crystal	symmetry	system	functional	remark	result	observed
KNi(SeO4)2	#2	-	r²SCAN+U	-	largest spin moment within a sphere 1.10 μB	-
MgGaF5	Immm	-	r²SCAN	-	energy above hull 73 meV/atom; cohesive energy 4.51 eV/atom; density 3.66 g/cm³	-
In5Ge3	#147	-	r²SCAN	-	calculated band gap 0.00 eV	-
SrCaLa2Ir	#123	-	r²SCAN	-	states at the Fermi level per eV per atom of its element (Sr 4d) 0.64; states at the Fermi level per eV per atom of its element (Ca 3d) 0.28; states at the Fermi level per eV per atom of its element (La 5d) 0.72; states at the Fermi level per eV per atom of its element (La 4f) 0.066; states at the Fermi level per eV per atom of its element (Ir 5d) 0.14	-
RbLiAuBr4	#47	-	DFT-LDA	-	formation energy -1.26 eV per atom	-
γ-PbGe4O9	-	-	Boltzmann equation in r²SCAN	-	share of the lattice thermal conductivity that is tunnelling between modes at 300 K by the Boltzmann equation in r2SCAN 11.00 %; ratio of the best direction's lattice thermal conductivity to the worst's at 300 K by the Boltzmann equation in r2SCAN 2.00; lattice thermal conductivity in its worst direction at 300 K by the Boltzmann equation in r2SCAN 2.44 W/(m K); mean width of the phonons, as a share of their frequency, in r2SCAN at 300 K 1.9 %; mean lattice thermal conductivity in r2SCAN at 300 K 3.42 W/(m K)	-
SrCu2GeP	I4mm	-	r²SCAN	-	electrons per atom (filled shells, Cu 3d) 9.7; band centre from the Fermi level (filled shells, Cu 3d) -3.40 eV; electrons per atom (filled shells, Ge 4s) 1.6; band centre from the Fermi level (filled shells, Ge 4s) -8.88 eV; electrons per atom (filled shells, Ge 4p) 3.5; band centre from the Fermi level (filled shells, Ge 4p) -3.12 eV	-
La2Hf2O7 pyrochlore	-	holes	r²SCAN + spin-orbit coupling	-	highest power factor over relaxation time (300 K) 16 ×10¹⁰ W/(m K² s); highest power factor over relaxation time (600 K) 27 ×10¹⁰ W/(m K² s); highest power factor over relaxation time (900 K) 30 ×10¹⁰ W/(m K² s)	-
SnSbSe3	#160	-	r²SCAN+rVV10	-	formation energy -0.32 eV per atom	-
Sr3Rh3Ga8	#71	-	r²SCAN	-	volume 19.9 Å³ per atom	-
Ca2MnIrO6	#14	-	r²SCAN	-	largest atomic moment 2.64 μB; magnetisation 0.21 T; size of the spin polarisation at Fermi level 100 %; lead of parallel spins over the best other order 23 meV per magnetic atom	-
beta-BeO	-	-	r²SCAN	-	static dielectric constant 6.8	BeO (P63mc): static permittivity = 6.7 (ceramic)
K3BP2	#15	at 300 kelvin	r²SCAN+rVV10	-	frequency below which heat is carried in 100 nm grains (50%) 48 cm-1; frequency below which heat is carried in 100 nm grains (90%) 116 cm-1	-
CuZnGe2O6	#15	-	r²SCAN shifted to the HSE06 gap	-	refractive index at 589 nm (along b) 1.85; refractive index at 589 nm (at 25° from a) 1.85; refractive index at 589 nm (at 39° from c) 1.90	-
BaTi5GaN2	P-1	-	r²SCAN	-	density 4.82 g/cm³; energy above competing phases 127 meV/atom; cohesive energy 5.22 eV/atom	-
CuIrIn4	#123	-	r²SCAN	-	density of states within about 0.4 eV of the Fermi level 0.396 states/eV per atom	-
Ba2As	#166	-	r²SCAN+rVV10	-	barrier to sliding 2.16 meV/Å²; barrier to sliding, at the harder gap if there are two 2.16 meV/Å²	-
Co3RhPt12	#123	-	r²SCAN + spin-orbit coupling	-	spin magnetisation 0.56 T	-
Be2Zn4TeSe5	#8	-	GGA-PBEsol	-	bulk modulus 65 GPa	-
Sb2TeSe2	#62	-	r²SCAN+rVV10	-	energy above hull 92 meV/atom; cohesive energy 2.85 eV/atom; density 5.58 g/cm³; formation energy with spin-orbit coupling -0.144 eV/atom	-
CsTbS2	#194	point defect H_{i}	r²SCAN+rVV10, against HSE06's band edges	4f levels left out	defect's deepest level, from the nearer band edge 1.02 eV; defect's donor level, below the conduction-band bottom 1.02 eV; defect's acceptor level, above the valence-band top 2.05 eV	-
V3S4	#176	at 600 kelvin	r²SCAN	-	lattice thermal conductivity within one 100 nm grain (a) 1.5 W/(m K); lattice thermal conductivity within one 100 nm grain (b) 1.5 W/(m K); lattice thermal conductivity within one 100 nm grain (c) 3.3 W/(m K)	-
V2Te9	#15	(010) slab, outermost layer 3 Te, subsurface 2 Te	r²SCAN+rVV10	-	moment within spheres of topmost atoms (V) 1.51 μB	-
Ag2ZnSiS4	Pmn21	interstitial H, in the growth that favours it most	r²SCAN with HSE06 band edges	-	formation energy with Fermi level at valence band top (charge +1) 0.34 eV; formation energy with Fermi level at valence band top (charge -1) 3.46 eV	-